First-principles data

Q: What does r²SCAN give for Ti3WN4 [Pm-3m]?
A: The unscreened Drude plasma energy is 8.43 eV, the lowest plasmon energy ħω_pl is 16.20 eV, the Q_LSP (−ε′/ε″) at 633 nm is 4.1, the total solar absorptance of an opaque surface is 16 %, the luminous transmittance T_lum for a 10 nm thin film is 52 % and the mean interband ε″ (800–2500 nm) is 19.

Q: What does r²SCAN give for Ga₇Zn [Fm3̄m]?
A: The unscreened Drude plasma energy is 11.24 eV, the lowest plasmon energy ħω_pl is 13.74 eV, the Q_LSP (−ε′/ε″) at 633 nm is 3.6, the total solar absorptance of an opaque surface is 7 %, the luminous transmittance T_lum for a 10 nm thin film is 8 % and the mean interband ε″ (800–2500 nm) is 90.

Task: estimate the r²SCAN result for CuPdLa₂As₂O₂ [P4̄m2].
Answer: unscreened Drude plasma energy 3.53 eV, lowest of the three principal unscreened plasma energies 0.63 eV, lowest plasmon energy ħω_pl 1.58 eV, width of the transparency window above the plasmon 0.40 eV, total solar absorptance of an opaque surface 59 % and luminous transmittance T_lum for a 10 nm thin film 57 %

Task: estimate the r²SCAN result for Rh₆LaGe₃As [P6̄m2].
Answer: unscreened Drude plasma energy 3.27 eV, lowest of the three principal unscreened plasma energies 3.02 eV, lowest plasmon energy ħω_pl 16.89 eV, total solar absorptance of an opaque surface 47 %, luminous transmittance T_lum for a 10 nm thin film 22 % and spectral extent of optical hyperbolicity 0.00 eV